Simulation summary

When strontium aluminum fluoride (space group C2/c, no. 15) is calculated with r2SCAN shifted to the HSE06 gap, the refractive index at long wavelengths is 1.38, the electronic permittivity is 1.90, the refractive index at 589 nm is 1.38, the birefringence at long wavelengths is 0.007, the birefringence at 589 nm is 0.007 and the Abbe number is 120.
We ran r2SCAN with HSE06 band edges on a crystalline Ti3ZrN4 gate on HfSiO4, with 2 O/nm² at the interface (remark: a learned potential made the glass; doubtful) and found that its hole barrier is 4.331 eV.